DFT results

Task: estimate the r2SCAN result for triclinic Gd<sub>3</sub>Y<sub>5</sub>O<sub>12</sub> (P1, #1).
Answer: C45 9.0 GPa, C46 0.2 GPa and C56 0.0 GPa

Task: estimate the r2SCAN result for hexagonal TaNbIr<sub>6</sub> (P-6m2, #187) (ε<sub>biax</sub> = +1.5% in the (0001) plane).
Answer: mean atomic volume 15 Å^3/atom

Task: estimate the r2SCAN result for orthorhombic YAu<sub>2</sub>In<sub>2</sub> (Pmmn, #59).
Answer: unscreened Drude plasma frequency ħω_p 4.36 eV, unscreened plasma energy (minimum over polarisation directions) 2.35 eV, lowest bulk plasmon energy 11.61 eV, localized surface plasmon resonance quality factor −ε<sub>1</sub>/ε<sub>2</sub> at 633 nm 0.25, solar absorptance at zero transmittance 36 % and T<sub>lum</sub> (film thickness 10 nm) 20 %

Q: What does r2SCAN+rVV10 give for monoclinic C<sub>11</sub>H<sub>20</sub>AuClN<sub>2</sub> (C2/c, #15)?
A: The mean atomic volume is 9 Å^3/atom.

Task: estimate the r2SCAN result for cubic Ag<sub>2</sub>Pt<sub>2</sub>O<sub>7</sub> (Fd-3m, #227).
Answer: unscreened Drude plasma frequency ħω_p 1.55 eV, lowest bulk plasmon energy 7.88 eV, localized surface plasmon resonance quality factor −ε<sub>1</sub>/ε<sub>2</sub> at 633 nm 0.14, solar absorptance at zero transmittance 59 %, T<sub>lum</sub> (film thickness 10 nm) 67 % and mean imaginary part of the interband dielectric function from 800 to 2500 nm 22

Q: What does r2SCAN give for monoclinic Ba<sub>2</sub>Au<sub>6</sub>ZnSn (C2/m, #12)?
A: The shear modulus G is 15.6 GPa, the Young modulus is 43.1 GPa, the ν is 0.38, the D<sub>calc</sub> is 10.5 g/cm^3, the bulk modulus (K) is 57.8 GPa and the A<sub>U</sub> is 5.2.

Task: estimate the r2SCAN result for Lu3Si5 on AlGaAs2(001).
Answer: interfacial energy 0.33 J m⁻²

Task: estimate the r2SCAN+rVV10 result for cubic perovskite barium zirconium sulfide.
Answer: B/G 1.82, longitudinal speed of sound 5.70 km/s, shear wave velocity 3.21 km/s, average acoustic velocity 3.57 km/s, θ<sub>D</sub> 363 K and minimum lattice thermal conductivity 0.78 W m-1 K-1